Task: estimate the HSE06 hybrid DFT result for D019 Ir3Mo (under uniaxial strain of +3% in the [1-100] direction, other dimensions fixed).
Answer: theoretical band-gap energy 0.00 eV

Q: What does HSE06 hybrid DFT give for CsSrP in P4/nmm?
A: The theoretical band-gap energy is 1.87 eV.

Q: What does r2SCAN+U give for MnBi2F8 in C2/m?
A: The theoretical band-gap energy is 4.15 eV.

Task: estimate the HSE06 hybrid DFT result for Na3Pr(BO3)2 in P21/c (remark: 4f levels left out).
Answer: theoretical band-gap energy 5.60 eV

Task: estimate the HSE06 hybrid DFT result for C10H7Br5O2 in Cc.
Answer: theoretical band-gap energy 4.18 eV

Q: What does HSE06 hybrid DFT give for YNaCl4 in P-1?
A: The theoretical band-gap energy is 5.82 eV.

Task: estimate the HSE06 hybrid DFT result for carbon dioxide (CO2) in P42/mnm.
Answer: theoretical band-gap energy 8.43 eV

Task: estimate the HSE06 hybrid DFT result for IrCeRa2O6 in Fm-3m.
Answer: theoretical band-gap energy 0.64 eV